Computed values

Calculations on Hg₃ZnSTe₃ (R3m, no. 160) with LDA yield a shear modulus (Hill average) of 15.89 GPa, a Young's modulus (Hill average) of 43.18 GPa, an elastic constant C11 of 76.38 GPa, an elastic constant C12 of 38.88 GPa, an elastic constant C13 of 35.63 GPa and an elastic constant C33 of 86.74 GPa.
Calculations on Ba vacancy in Ba3Ti2O7 (Fmm2) (site 8c at 0 0.18 0.0) with HSE06 (remark: further charges may be stable) yield a transition level above valence band (0/-2) of 0.85 eV and a transition level below conduction band (0/-2) of 3.02 eV.